DFT results

Within r2SCAN+rVV10, K2MgCd3Bi4 (P-4m2) is found to have a cell volume V (10 atoms) of 315.6 Å³. Within DFT (PBEsol), caesium tribromide (P-1) is found to have a volume of the conventional unit cell (Z = 2) of 369.7 Å³. Within DFT (PBEsol), MoIrZn (P4mm) is found to have a cell volume of 85.22 Å³ and a number of atoms in the cell of 6. Within PET-MAD-S 1.6 (machine-learned potential), Cs3RbBr4 (Im-3m) is found to have a cell volume of 630.2 Å³ and a number of atoms in the cell of 16. hexagonal dicobalt germanide was studied in DFT (r2SCAN), where its unit cell volume (6 atoms) equals 69.06 Å³. Within DFT (PBEsol), Ga4AlP4As (R3m) is found to have a unit-cell volume (hexagonal axes) of 619.7 Å³ and a number of formula units Z of 3. Within DFT (r2SCAN), TiIrSi4 (Amm2) is found to have a unit-cell volume of 166.6 Å³ and a number of atoms in the cell of 12. Within DFT (r2SCAN), ScRhZn4 (F-43m) is found to have a cell volume of 344.1 Å³ and a number of formula units Z of 4. LuHf5CoTe2 (Amm2) was studied in r2SCAN+rVV10, where its cell volume V equals 370.8 Å³ and its number of atoms in the cell equals 18. Within r2SCAN+rVV10, Li4CdIn3 (P-4m2) is found to have a unit cell volume (Z = 1) of 152.2 Å³. Within DFT (r2SCAN), LiCo2Ge4 (R-3m) is found to have a unit cell volume (hexagonal axes) of 282.0 Å³, a number of formula units Z of 3 and a volume per atom of 13.43 Å³. Within hybrid DFT (HSE06), CuHg2GaSe4 (I-42m) is found to have a conventional cell volume (16 atoms) of 409.3 Å³. KTaO3 (Pm-3m) was studied in PW91, where its unit-cell volume (5 atoms) equals 64.85 Å³. PaCoGe (P63mc) was studied in DFT (r2SCAN), where its unit cell volume (6 atoms) equals 106.9 Å³. Within DFT (r2SCAN), V3SnN (R-3c) is found to have a volume of the conventional unit cell (hexagonal axes, 30 atoms) of 408.6 Å³ and a volume per atom of 13.62 Å³. Re3Fe3Ni2 (Amm2) was studied in DFT (PBEsol), where its cell volume V (Z = 2) equals 191.8 Å³ and its volume per atom equals 11.98 Å³. Within DFT (r2SCAN), Ni10Rh3H5 (C2/m) is found to have a volume of the unit cell (Z = 2) of 321.8 Å³. GeO2 (I41/amd) was studied in PET-OMat-S (machine-learned potential), where its volume of the conventional unit cell (12 atoms) equals 130.1 Å³ and its volume per atom equals 10.84 Å³. KCu4Se3 (P4/mmm) was studied in DFT (PBEsol), where its unit cell volume (Z = 1) equals 150.8 Å³. InBPSb (Pmm2) was studied in DFT (r2SCAN), where its unit cell volume equals 85.97 Å³ and its number of atoms in the cell equals 4. Within DFT (PBEsol), RuNi2Si6 (Immm) is found to have a unit-cell volume of 245.0 Å³ and a number of atoms in the cell of 18. TaGe (P63/mmc) was studied in DFT (PBEsol), where its unit cell volume (Z = 2) equals 85.80 Å³. WRu3Si4 (R3) was studied in BEEF-vdW, where its unit cell volume (hexagonal axes) equals 326.2 Å³, its number of atoms in the cell equals 24 and its volume per atom equals 13.59 Å³. Within r2SCAN+U, Ba3CuNiO5 (Pmmn) is found to have a unit cell volume (20 atoms) of 323.4 Å³. Within DFT (r2SCAN), Sc5Co2AuIn2 (P4/mbm) is found to have a volume of the conventional unit cell of 390.8 Å³, a number of atoms in the cell of 20 and a volume per atom of 19.54 Å³. ZrTiGeSi3 (C2) was studied in DFT (LDA), where its unit-cell volume (12 atoms) equals 182.1 Å³. Cu3AsSe3 (R3c) was studied in SevenNet-l3i5 (machine-learned potential), where its unit cell volume (hexagonal axes, 42 atoms) equals 850.1 Å³. Within EAM (force field), AgTi4 (R-3m) is found to have a unit cell volume (hexagonal axes) of 268.0 Å³ and a number of formula units Z of 3. Within DFT (PBEsol), Lu3Sc3P2As3Sb (Cm) is found to have a unit cell volume (24 atoms) of 506.8 Å³. Cd2Zn4S3Se3 (P3m1) was studied in hybrid DFT (HSE06), where its volume of the conventional unit cell (Z = 1) equals 279.8 Å³. Within DFT (r2SCAN), ScAuGe (P63mc) is found to have a volume of the unit cell of 111.9 Å³ and a number of atoms in the cell of 6. Within r2SCAN+rVV10, RbAlSi (P4/nmm) is found to have a unit cell volume of 157.6 Å³ and a number of formula units Z of 2.